NaTl3VCl6 (sodium thallium vanadium chloride) in No. 166 was studied in HSE06 hybrid DFT, where its sizes of the largest moments within atomic spheres (V) equals 2.50 μB.
Within r2SCAN+rVV10, P63/mmc Tl (10-10)/I4/mmm Bi2O2Se (112) is found to have a shortest distance across of 2.69 Å and an interface dipole of -0.284 eV.
NbCoGe (niobium cobalt germanide) in No. 216 was studied in r2SCAN meta-GGA (remark: without LO-TO splitting), where its highest zone-center phonon frequency equals 279 cm⁻¹.
SbSe3Sn in No. 160 was studied in r2SCAN+rVV10, where its plasma frequency equals 3.05 eV, its rms Fermi velocity equals 4.05 ×10⁵ m/s, its resistivity times mean free path equals 22.1 ×10⁻¹⁶ Ω m², its lowest plasma frequency equals 2.97 eV, its highest plasma frequency equals 3.09 eV and its resistivity times mean free path along best axis equals 21.3 ×10⁻¹⁶ Ω m².
SnGeSeTe in R3m (at 0.5 GPa) was studied in r2SCAN meta-GGA, where its lowest optical phonon at the zone centre (negative if imaginary) equals 58.47 cm⁻¹, its mean lattice thermal conductivity at 300 K equals 2.014 W/(m K), its lattice thermal conductivity across the c axis at 300 K equals 2.463 W/(m K), its lattice thermal conductivity along the c axis at 300 K equals 1.116 W/(m K) and its mean lattice thermal conductivity at 300 K with a single isotope of each element equals 2.044 W/(m K).
Within HLE17, Ti2RuNiBi2 in I-42d (remark: doubtful: the gap is so narrow that the bands may be inverted) is found to have a hole mass (harmonic mean over directions) of 0.839 m_e.
Within r2SCAN+rVV10, P41212 SiO2 (100)/P-4m2 InGaP2 (100) [zincblende (110)] is found to have a shortest distance across of 1.66 Å.
Within r2SCAN meta-GGA, PS2Sc3 in No. 164 is found to have a unscreened plasma energy of free electrons of 5.59 eV, a lowest plasmon of 1.87 eV, a width of clear window above plasmon of 0.00 eV, a sunlight absorbed by an opaque piece of 46 %, a daylight through a 10 nm film of 72 % and a width of hyperbolic range of 0.00 eV.
Within HSE06 hybrid DFT, a native Zr interstitial in HfZrO4 (hafnium zirconium oxide) in No. 2 (remark: further charges may be stable) is found to have a zero phonon line (hole capture at charge +3) of 2.85 eV, a relaxation energy (hole capture at charge +3) of 0.89 eV, an emission peak if radiative (hole capture at charge +3) of 1.96 eV and an emission width at 300 K (hole capture at charge +3) of 0.62 eV.
Within r2SCAN+U+rVV10, FeH4KO14P4 in No. 2 is found to have a shear modulus of 25.5 GPa, a Young's modulus of 63.4 GPa, a Poisson ratio of 0.24, a density of 2.76 g/cm³, a hydrostatic bulk modulus of 36.8 GPa and a universal anisotropy index of 2.5.
Within r2SCAN+U, AcCuPuO6 (actinium copper plutonium oxide) in No. 5 is found to have a field gradient Vzz (Cu) of -15.9 ×10²¹ V/m², a field gradient's asymmetry (Cu) of 0.05, a quadrupole coupling size (Cu) of 84.4 MHz, a highest NQR line (Cu) of 42.2 MHz, a field gradient Vzz (Ac) of -26.3 ×10²¹ V/m² and a field gradient's asymmetry (Ac) of 0.46.
TaRhGa intermetallic in No. 194 was studied in r2SCAN meta-GGA, where its field gradient Vzz (Ga) equals 4.67 ×10²¹ V/m², its field gradient's asymmetry (Ga) equals 0.00, its quadrupole coupling size (Ga) equals 19.3 MHz and its highest NQR line (Ga) equals 9.65 MHz.
N on O's site in clinoenstatite (MgSiO3) in P21/c (site 4e at 0.39 0.22 0.51) was studied in HSE06 hybrid DFT, where its emission width at 300 K (electron capture at charge 0) equals 0.85 eV.
Within r2SCAN meta-GGA, AsGaGe6 in No. 121 (temperature: 300) is found to have a lattice thermal conductivity along c at 300 K by the Boltzmann equation in r2SCAN of 33.31 W/(m K) and a rise in the lattice thermal conductivity in r2SCAN at 300 K with one isotope of each element of 7.9 %.
Within r2SCAN meta-GGA, Ba3Au2In intermetallic in No. 123 (remark: metallic, and in good metals electrons carry most of the heat) is found to have a bulk over shear modulus of 2.11, a longitudinal sound speed of 2.61 km/s, a transverse sound speed of 1.41 km/s, a mean sound speed of 1.57 km/s, a Debye temperature of 145 K and a minimum lattice thermal conductivity of 0.29 W/(m K).
F on O's site in Sr(NO3)2 in Pa-3 (in equilibrium with the phases into which the crystal would decompose) was studied in r2SCAN with HSE06 band edges, where its formation energy with Fermi level in mid gap equals 2.44 eV.